First-principles data

Compound; Space group; Method; Constant-volume heat capacity (Cv, 50 K) [J/(mol K)]; Constant-volume heat capacity (Cv, 100 K) [J/(mol K)]; Constant-volume heat capacity (Cv, 200 K) [J/(mol K)]; Constant-volume heat capacity (Cv, 298 K) [J/(mol K)]; Constant-volume heat capacity (Cv, 600 K) [J/(mol K)]; Constant-volume heat capacity (Cv, 1000 K) [J/(mol K)]
HgZnO₂; Pna2₁; r2SCAN; 30.4; 50.8; 71.6; 82.8; 94.4; 97.6
LaYCu₂O₂Se₂; P4mm; r2SCAN; 65.6; 120.0; 164.0; 180.8; 194.4; 197.6